Calculated properties

Crystal	Space group	Functional	Result
Co2InNb	P4/mmm	r2SCAN	energy above hull 59 meV/atom; cohesive energy 4.65 eV/atom; states at Fermi level 0.47 per eV per atom; unenhanced Sommerfeld coefficient 4.40 mJ/(mol K²); density 9.00 g/cm³
AgTeY2	Cmcm	r2SCAN+rVV10	energy above hull 21 meV/atom; cohesive energy 4.52 eV/atom; states at Fermi level 0.57 per eV per atom; unenhanced Sommerfeld coefficient 5.36 mJ/(mol K²); density 6.39 g/cm³; formation energy with spin-orbit coupling -0.924 eV/atom
Al3Au4Ca	P4/mmm	r2SCAN	energy above hull 111 meV/atom; cohesive energy 3.82 eV/atom; states at Fermi level 0.34 per eV per atom; unenhanced Sommerfeld coefficient 6.48 mJ/(mol K²); density 9.61 g/cm³; formation energy with spin-orbit coupling -0.521 eV/atom
AgCu4Ge3La2	P-4m2	r2SCAN	energy above hull 40 meV/atom; cohesive energy 4.28 eV/atom; states at Fermi level 0.32 per eV per atom; unenhanced Sommerfeld coefficient 7.6 mJ/(mol K²); density 7.75 g/cm³
Mn3Pt12Sn	P4/mmm	r2SCAN	energy above hull 6 meV/atom; cohesive energy 5.55 eV/atom; states at Fermi level 0.70 per eV per atom; unenhanced Sommerfeld coefficient 26.2 mJ/(mol K²); density 17.81 g/cm³; formation energy with spin-orbit coupling -0.450 eV/atom
CoNi8Y3	R-3m	r2SCAN	energy above hull 31 meV/atom; cohesive energy 4.82 eV/atom; states at Fermi level 0.93 per eV per atom; unenhanced Sommerfeld coefficient 26.2 mJ/(mol K²); density 7.77 g/cm³
Ca8InZn2	Imm2	r2SCAN	energy above hull 31 meV/atom; cohesive energy 2.20 eV/atom; states at Fermi level 0.63 per eV per atom; unenhanced Sommerfeld coefficient 16.3 mJ/(mol K²); density 2.64 g/cm³
VPt6In	P4/mmm	r2SCAN	energy above hull 0.0 meV/atom; cohesive energy 5.65 eV/atom; states at Fermi level 0.64 per eV per atom; unenhanced Sommerfeld coefficient 12.08 mJ/(mol K²); density 17.94 g/cm³; formation energy with spin-orbit coupling -0.485 eV/atom